formula, symmetry, system, theory, remark, result
C6H10MnN8O, "P-1, No. 2", -, r2SCAN+rVV10, -, "in-plane effective electron mass m*e,∥ 4.6 m_0; me* (DOS) 3.7 m_0; effective conduction band density of states (300 K) 1.8e+20 cm⁻³; E(next same-spin CB) − E(lowest CB) 0.25 eV; energy of the opposite-spin conduction band minimum above the CBM 0.08 eV; valence-band hole effective mass 3.2 m_0"
Sc12Co6Ag, "Im-3, No. 204", -, r2SCAN meta-GGA, -, Js 0.035 T; spin polarization of the density of states at the Fermi level 36 %
LaSc2Pd, "P4/mmm, No. 123", -, r2SCAN meta-GGA, -, "ε″ (interband, 0.5 eV) 74; ε″ (interband, 0.75 eV) 66; ε″ (interband, 1 eV) 40; ε″ (interband, 1.25 eV) 31; ε″ (interband, 1.5 eV) 25; ε″ (interband, 2 eV) 20"
BaAg4Sb2, P42/mnm, "(100) surface, 12.7 Å film", WC, -, workfunction 4.2 eV
ordered Ga0.75Al0.25P, "Cm, No. 8", -, GFN1-xTB (tight binding), -, softest optical mode frequency at q = 0 (negative if unstable) 54.62 cm⁻¹
SrZnOSe, "P63mc, No. 186", -, HSE06 hybrid DFT, -, theoretical minimum vertical gap between the valence and conduction bands 3.26 eV
Hf5TaC4, "C2/m, No. 12", -, r2SCAN meta-GGA, -, elastic tensor component C11 395 GPa; elastic tensor component C12 96.9 GPa; elastic tensor component C13 115 GPa; elastic tensor component C22 412 GPa; elastic tensor component C23 95.3 GPa; elastic tensor component C33 332 GPa
KY(SeO3)2, "Pnma, No. 62", -, r2SCAN meta-GGA, without LO-TO splitting, highest phonon wavenumber at q = 0 (without LO–TO splitting) 861 cm⁻¹
CrIr3, "Pm-3m, No. 221", "neutral vacancy on the Ir sublattice (VIr), Ir-rich", r2SCAN meta-GGA, -, ΔEf 2.8 eV
Mn(OH)Br, "P63mc, No. 186", -, r2SCAN+U+rVV10, -, energy above hull (E_hull) 36 meV atom⁻¹; density ρ 4.30 g/cm³
Ba3YPd2O9, "P-3m1, No. 164", -, r2SCAN meta-GGA, -, Ba 5d partial density of states at the Fermi level per eV per Ba atom 0.086; Y 4d partial density of states at the Fermi level per eV per Y atom 0.039; Pd 4d partial density of states at the Fermi level per eV per Pd atom 1.17; O 2p partial density of states at the Fermi level per eV per O atom 0.59
Ba2YAuO6, "Fm-3m, No. 225", 300 K, r2SCAN meta-GGA, -, median free path ℓ of the phonons that carry heat 10 nm; median group velocity of heat-carrying phonons 2.8 km/s; median lifetime of heat-carrying phonons 4.4 ps